First-principles data

Calculations on BaSmCuO2(BO3) in P4bm with r²SCAN yield a minimum boron–oxygen bond distance d_min of 1.38 Å, a minimum copper–oxygen bond distance d_min of 1.92 Å, a minimum samarium–oxygen bond distance d_min of 2.44 Å and a minimum barium–oxygen bond distance d_min of 2.78 Å.